Calculated properties

1. MgCdZn2Te4 [I-42m], electrons: r2SCAN+SOC maximum PF/τ at 300 K with a Seebeck coefficient of at least 100 μV/K in magnitude 1.5 ×10¹⁰ W/(m K² s), maximum PF/τ at 600 K with a Seebeck coefficient of at least 100 μV/K in magnitude 5.4 ×10¹⁰ W/(m K² s)
2. Cd2SnGeP4 [I-4], electrons: HSE06+SOC largest ratio of power factor to scattering time at 300 K 1.6 ×10¹⁰ W/(m K² s), largest ratio of power factor to scattering time at 600 K 11 ×10¹⁰ W/(m K² s), largest ratio of power factor to scattering time at 900 K 34 ×10¹⁰ W/(m K² s)
3. RbAlO2 [Fd-3m], electrons: r2SCAN+SOC largest ratio of power factor to scattering time at 300 K 2.6 ×10¹⁰ W/(m K² s), largest ratio of power factor to scattering time at 600 K 7.3 ×10¹⁰ W/(m K² s), largest ratio of power factor to scattering time at 900 K 13 ×10¹⁰ W/(m K² s)
4. α-SbO$_2$, p-type transport: r2SCAN+SOC largest ratio of power factor to scattering time at 300 K 8.7 ×10¹⁰ W/(m K² s), largest ratio of power factor to scattering time at 600 K 17 ×10¹⁰ W/(m K² s), largest ratio of power factor to scattering time at 900 K 19 ×10¹⁰ W/(m K² s)
5. antiperovskite Ho$_3$AlC, CB electrons: HSE06 largest ratio of power factor to scattering time at 300 K 3.9 ×10¹⁰ W/(m K² s), largest ratio of power factor to scattering time at 600 K 12 ×10¹⁰ W/(m K² s), largest ratio of power factor to scattering time at 900 K 22 ×10¹⁰ W/(m K² s)
6. Ga4AlSb5 [R3m], holes: r2SCAN+SOC (remark: The undoped crystal's own electrons and holes change the coefficient by 10 μV/K or more up to 10¹⁸ per cm³ at 600 K and up to 10¹⁹ at 900 K, and the second set's often at heavier doping and lower temperature too. Those values, of which some even have their sign reversed, hang on the gap, and on giving electrons and holes the same relaxation time. r2SCAN usually makes a gap too narrow. HSE06 gives these bands a gap of 0.76 eV) largest ratio of power factor to scattering time at 300 K 4.1 ×10¹⁰ W/(m K² s)
7. Cu$_3$NbSe$_2$S$_2$ [Cmm2], p-type transport: r2SCAN+SOC maximum PF/τ at 300 K with a Seebeck coefficient of at least 100 μV/K in magnitude 13 ×10¹⁰ W/(m K² s)
8. ErOF [R-3m], electrons: HSE06 largest ratio of power factor to scattering time at 300 K 19 ×10¹⁰ W/(m K² s), largest ratio of power factor to scattering time at 600 K 36 ×10¹⁰ W/(m K² s), largest ratio of power factor to scattering time at 900 K 52 ×10¹⁰ W/(m K² s)
9. barium titanium vanadium oxide BaTiV$_2$O$_8$ [C2/m], CB electrons: HSE06+SOC largest ratio of power factor to scattering time at 300 K 6.5 ×10¹⁰ W/(m K² s), largest ratio of power factor to scattering time at 600 K 14 ×10¹⁰ W/(m K² s), largest ratio of power factor to scattering time at 900 K 19 ×10¹⁰ W/(m K² s)
10. CrVO4-type InPO4 [Cmcm], holes: HSE06+SOC largest ratio of power factor to scattering time at 300 K 5.1 ×10¹⁰ W/(m K² s), largest ratio of power factor to scattering time at 600 K 18 ×10¹⁰ W/(m K² s), largest ratio of power factor to scattering time at 900 K 31 ×10¹⁰ W/(m K² s)
11. Bi$_3$O$_3$S [R$\bar{3}$], p-type transport: HSE06+SOC largest ratio of power factor to scattering time at 300 K 2.2 ×10¹⁰ W/(m K² s), largest ratio of power factor to scattering time at 600 K 2.0 ×10¹⁰ W/(m K² s), largest ratio of power factor to scattering time at 900 K 0.93 ×10¹⁰ W/(m K² s)
12. AgTiO(AsO$_4$) [C2/c], CB electrons: HSE06+SOC largest ratio of power factor to scattering time at 300 K 11 ×10¹⁰ W/(m K² s), largest ratio of power factor to scattering time at 600 K 27 ×10¹⁰ W/(m K² s), largest ratio of power factor to scattering time at 900 K 40 ×10¹⁰ W/(m K² s)
13. HgGa$_4$As$_4$Se [R3m], p-type transport: r2SCAN+SOC (remark: The undoped crystal's own electrons and holes change the coefficient by 10 μV/K or more up to 10¹⁸ per cm³ at 600 K and up to 10¹⁹ at 900 K, and the second set's often at heavier doping and lower temperature too. Those values, of which some even have their sign reversed, hang on the gap, and on giving electrons and holes the same relaxation time. r2SCAN usually makes a gap too narrow. HSE06 gives these bands a gap of 0.90 eV) maximum PF/τ at 300 K with a Seebeck coefficient of at least 100 μV/K in magnitude 2.9 ×10¹⁰ W/(m K² s)
14. zinc beryllium telluride ZnBeTe$_2$ [I$\bar{4}$2d], CB electrons: r2SCAN+SOC maximum PF/τ at 300 K with a Seebeck coefficient of at least 100 μV/K in magnitude 7.3 ×10¹⁰ W/(m K² s)
15. copper beryllium tin sulfide Cu$_2$BeSnS$_4$ [I$\bar{4}$2m], CB electrons: HSE06+SOC largest ratio of power factor to scattering time at 300 K 7.3 ×10¹⁰ W/(m K² s), largest ratio of power factor to scattering time at 600 K 21 ×10¹⁰ W/(m K² s), largest ratio of power factor to scattering time at 900 K 36 ×10¹⁰ W/(m K² s)
16. calcium scandium sulfide CaSc$_2$S$_4$ [Pnma], CB electrons: HSE06+SOC maximum PF/τ at 600 K with a Seebeck coefficient of at least 100 μV/K in magnitude 12 ×10¹⁰ W/(m K² s), maximum PF/τ at 900 K with a Seebeck coefficient of at least 100 μV/K in magnitude 26 ×10¹⁰ W/(m K² s)